DFT results

C20H18B2N2O12 in P-1 / r2SCAN+rVV10 / volume of the conventional unit cell: 493.0 Å³ / number of atoms in the cell: 54
Hf₃PdO in Cmcm, No. 63 / PET-OMat-S (machine-learned potential) / conventional cell volume: 332.3 Å³ / number of atoms in the cell: 20 / volume per atom: 16.62 Å³
tetragonal Pt₃Al in P4/mbm, No. 127 / r²SCAN / unit cell volume: 236.0 Å³ / number of atoms in the cell: 16 / volume per atom: 14.75 Å³
Y₂Ir₇ in R3̄m, No. 166 / r²SCAN / cell volume (hexagonal axes): 940.7 Å³ / number of formula units Z: 6
ZrIrS₄ in Pm, No. 6 / r2SCAN+rVV10 / conventional cell volume (Z = 1): 116.7 Å³ / volume per atom: 19.45 Å³
tetragonal rutile SnO₂ / PET-OMAD-S (machine-learned potential) / volume of the unit cell (6 atoms): 73.07 Å³
CaCl2-type VO₂ / PET-OMat-S (machine-learned potential) (remark: doubtful: it relaxed to a cell whose proportions differ from the given one's by over 8%) / volume of the unit cell (Z = 2): 61.81 Å³
Y₂CoCu in P2₁/m, No. 11 / r²SCAN / volume of the unit cell: 169.6 Å³ / number of atoms in the cell: 8
HfTe in P6̄m2, No. 187 / LDA / unit-cell volume: 44.14 Å³ / number of formula units Z: 1
glaserite-type K₃ScV₂O₈ / r²SCAN / cell volume V (Z = 1): 212.8 Å³ / volume per atom: 15.20 Å³
LiRhBi₂ in P3̄m1, No. 164 / r²SCAN / volume of the conventional unit cell: 90.64 Å³ / number of atoms in the cell: 4
WFeGe in F4̄3m, No. 216 / r²SCAN / unit cell volume: 174.6 Å³ / number of atoms in the cell: 12
KCe₂FeO₆ in R3̄, No. 148 / PBEsol (remark: doubtful) / unit cell volume (hexagonal axes, 30 atoms): 456.1 Å³
2H-WTe2 in P63/mmc / rev-vdW-DF2 / volume of the unit cell: 152.8 Å³ / number of formula units Z: 2
RuPdSi2 in Pmc21 / TM / conventional cell volume (8 atoms): 110.2 Å³
PbZnSSe in P6₃mc, No. 186 / PBEsol / volume of the conventional unit cell (Z = 2): 220.5 Å³ / volume per atom: 27.56 Å³
Cs2AlVTe4 in C2 / optPBE-vdW / volume of the conventional unit cell (Z = 2): 668.8 Å³
AuI in P4₂/ncm, No. 138 / r2SCAN+rVV10 / unit-cell volume: 255.2 Å³ / number of atoms in the cell: 8
Cs₂NaAgF₆ in Fm3̄m, No. 225 / LDA / unit cell volume: 637.3 Å³ / number of atoms in the cell: 40 / volume per atom: 15.93 Å³
AsTe in I4/mmm, No. 139 / HSE06 / cell volume V: 215.5 Å³ / number of formula units Z: 4 / volume per atom: 26.94 Å³
ScInN₂ in P4/mmm, No. 123 / WC / cell volume: 48.37 Å³ / number of formula units Z: 1
Yb₂(SeO₄)₃ in P2₁/c, No. 14 / r²SCAN / cell volume V (Z = 4): 1142 Å³
BeCN₂ in Pmc2₁, No. 26 / r²SCAN / unit cell volume: 49.04 Å³ / number of formula units Z: 2
LaNi₂As₂ in P4/nmm, No. 129 / r²SCAN / cell volume V (10 atoms): 170.3 Å³